Task: estimate the GGA-PBEsol result for In3AlSb2As2 (R3m).
Answer: lowest optical phonon at the zone centre (negative if imaginary) 27.69 cm⁻¹

Q: What does HSE06 give for IrPdCuAl (F-43m) (+1% uniaxial strain along [110])?
A: The lowest optical phonon at the zone centre (negative if imaginary) is 155.3 cm⁻¹.

Q: What does r2SCAN+D3(BJ) give for RbBaSrO6I (R3) (remark: doubtful)?
A: The lowest optical phonon at the zone centre (negative if imaginary) is 26.83 cm⁻¹, the mean electronic relative permittivity is 3.006, the long-wavelength refractive index (mean over directions) is 1.734 and the birefringence (extraordinary less ordinary index) is -0.056.

Task: estimate the r²SCAN result for TiMoSi2C4 (P3m1) (at 12 GPa).
Answer: lowest optical phonon at the zone centre (negative if imaginary) 103.6 cm⁻¹

Q: What does GGA-PBEsol give for Sc4As3S (Cmmm) ((001) in-plane biaxial strain of -1%)?
A: The lowest optical phonon at the zone centre (negative if imaginary) is 114.2 cm⁻¹.

Task: estimate the HSE06+D3(BJ) result for Al2HfN2 (R-3m) (keeping the Sc2HfN2 lattice).
Answer: lowest optical phonon at the zone centre (negative if imaginary) 106.7 cm⁻¹

Task: estimate the GGA-PBEsol result for RuPt (P4/mmm).
Answer: lowest optical phonon at the zone centre (negative if imaginary) 164.1 cm⁻¹

Task: estimate the GGA-PBEsol result for NbSi4GeC4 (Cm).
Answer: lowest optical phonon at the zone centre (negative if imaginary) 106.0 cm⁻¹

Q: What does PET-OMAD-S (machine-learned potential) give for MgPb4S5 (R3m)?
A: The lowest optical phonon at the zone centre (negative if imaginary) is -32.12 cm⁻¹.

Task: estimate the MACE-MPA-0 (machine-learned potential) result for ScNbSn (P4/nmm).
Answer: lowest optical phonon at the zone centre (negative if imaginary) 72.39 cm⁻¹

Task: estimate the GGA-PBEsol result for ScAgPtZn (F-43m).
Answer: lowest optical phonon at the zone centre (negative if imaginary) 88.70 cm⁻¹

Q: What does HSE06 give for GePb2Si2C4Sn (P1) (+0.5% axial strain in the [001] direction)?
A: The lowest optical phonon at the zone centre (negative if imaginary) is 91.64 cm⁻¹.

Q: What does PET-MAD-S 1.6 (machine-learned potential) give for RbCd4P2Bi (R-3m)?
A: The lowest optical phonon at the zone centre (negative if imaginary) is 31.91 cm⁻¹.

Task: estimate the PBEsol+D3 result for Ca2AuGa (Fm-3m).
Answer: lowest optical phonon at the zone centre (negative if imaginary) 73.33 cm⁻¹

Q: What does GGA-PBEsol give for wolframite indium orthotantalate?
A: The lowest optical phonon at the zone centre (negative if imaginary) is 105.1 cm⁻¹, the mean electronic relative permittivity is 4.954 and the long-wavelength refractive index (mean over directions) is 2.226.

Task: estimate the PET-OMat-S (machine-learned potential) result for BaMnGe (P4/nmm) ((100) in-plane biaxial strain of -2%).
Answer: lowest optical phonon at the zone centre (negative if imaginary) 53.19 cm⁻¹

Q: What does PET-OMAD-S (machine-learned potential) give for Zr3AlS (Cmcm) (remark: doubtful: it relaxed to a cell whose proportions differ from the given one's by over 8%)?
A: The lowest optical phonon at the zone centre (negative if imaginary) is 87.29 cm⁻¹.

Task: estimate the GGA-PBEsol result for NaAlAsH (P6_3mc) (pressure: 9 GPa).
Answer: lowest optical phonon at the zone centre (negative if imaginary) 86.98 cm⁻¹, mean electronic relative permittivity 7.164, long-wavelength refractive index (mean over directions) 2.677 and birefringence (extraordinary less ordinary index) -0.406

Task: estimate the r²SCAN result for PdAu2Zn2 (R-3m) (at 3 GPa).
Answer: lowest optical phonon at the zone centre (negative if imaginary) 96.95 cm⁻¹

Task: estimate the r²SCAN result for half-Heusler HfPtGe (F-43m) (uniaxial [001] strain of +3.6%, laterally clamped).
Answer: lowest optical phonon at the zone centre (negative if imaginary) 152.9 cm⁻¹

Q: What does GGA-PBEsol give for KMg3ZnPAs2 (Pmm2)?
A: The lowest optical phonon at the zone centre (negative if imaginary) is 24.92 cm⁻¹.

Task: estimate the SOGGA result for rock-salt YN (Fm-3m) (+1.6% biaxial strain in the (110) plane).
Answer: lowest optical phonon at the zone centre (negative if imaginary) 131.1 cm⁻¹

Q: What does r²SCAN give for In4GaP2Sb3 (R3m)?
A: The lowest optical phonon at the zone centre (negative if imaginary) is 28.09 cm⁻¹.

Q: What does r²SCAN give for Ti2TaNb3 (Cmmm)?
A: The lowest optical phonon at the zone centre (negative if imaginary) is 71.93 cm⁻¹.

Task: estimate the r²SCAN result for rocksalt gallium mononitride (Fm-3m) ((111) in-plane biaxial strain of -3%).
Answer: lowest optical phonon at the zone centre (negative if imaginary) 315.5 cm⁻¹

Task: estimate the PET-OMat-S (machine-learned potential) result for BaSiN2 (I-42d) ((110) in-plane biaxial strain of +1.6%).
Answer: lowest optical phonon at the zone centre (negative if imaginary) 79.53 cm⁻¹

Task: estimate the LDA result for BNbO4 (F-43m).
Answer: lowest optical phonon at the zone centre (negative if imaginary) 38.40 cm⁻¹, mean electronic relative permittivity 2.833, long-wavelength refractive index (mean over directions) 1.683 and birefringence (extraordinary less ordinary index) 0.000

Q: What does r²SCAN give for In2Ga2PSb3 (Cm) (pressure: 3 GPa)?
A: The lowest optical phonon at the zone centre (negative if imaginary) is 36.16 cm⁻¹.

Q: What does GGA-PBEsol give for VCo3Al2 (P4/mmm) (+2.4% axial strain in the [001] direction)?
A: The lowest optical phonon at the zone centre (negative if imaginary) is 153.0 cm⁻¹.

Task: estimate the r²SCAN result for In4NPAs2 (P-42m).
Answer: lowest optical phonon at the zone centre (negative if imaginary) 62.33 cm⁻¹

Task: estimate the r²SCAN result for Ir2CdGa (P4/mmm).
Answer: lowest optical phonon at the zone centre (negative if imaginary) 90.26 cm⁻¹

Task: estimate the GGA-PBEsol result for Mn2Ga3 (P-3m1).
Answer: lowest optical phonon at the zone centre (negative if imaginary) 89.86 cm⁻¹